wurtzite ZnTe [No. 186]; optB88-vdW; unit cell volume (4 atoms) 119.9 Å³
ScCuNiGe2 [No. 119]; MACE-MPA-0 (machine-learned potential); unit cell volume 155.3 Å³; number of atoms in the cell 10; volume per atom 15.53 Å³
Ti4C5 [I4/m]; r2SCAN meta-GGA; unit cell volume 201.4 Å³; number of formula units Z 2; volume per atom 11.19 Å³
BaSn2PAs [P4mm]; r2SCAN meta-GGA; unit cell volume (Z = 1) 171.7 Å³
In4GaAs5 [No. 160]; HSEsol; unit cell volume (hexagonal axes) 796.8 Å³; number of formula units Z 3
O'3-NaNiO2; RPBE; unit cell volume (Z = 2) 85.76 Å³; volume per atom 10.72 Å³
Ti3AlO [No. 63]; r2SCAN meta-GGA; unit cell volume 274.9 Å³; number of atoms in the cell 20
Cs2Au2HfSe4 [No. 21]; PET-OMat-S (machine-learned potential); unit cell volume (Z = 2) 580.2 Å³
BiSH [No. 156]; BLYP+D3; unit cell volume 63.81 Å³; number of atoms in the cell 3
Y2MgAg [No. 123]; r2SCAN meta-GGA; unit cell volume (4 atoms) 102.5 Å³
Sm3IrGe2 [Pnma]; r2SCAN meta-GGA; unit cell volume 584.4 Å³; number of atoms in the cell 24
HgB2C8N8 [No. 164]; HSE06+D3; unit cell volume 316.7 Å³; number of formula units Z 1
AlBiO4 [No. 65]; r²SCAN+D3(BJ)-ATM; unit cell volume (Z = 2) 133.1 Å³; volume per atom 11.09 Å³
GaAl2As3 [No. 156]; PET-OMat-S (machine-learned potential); unit cell volume (Z = 2) 283.6 Å³
Ti5C3Si2 [No. 12]; DFT (PBEsol); unit cell volume (20 atoms) 241.8 Å³
Hg3S2Se [No. 44]; vdW-DF3-opt1; unit cell volume 320.8 Å³; number of formula units Z 2